Formula  Space group  Functional  Unit-cell volume [Å³]  Number of atoms in the cell
hexagonal scandium ruthenium phosphide ScRuP  P-62m, No. 189  GGA-PBE  135.4  9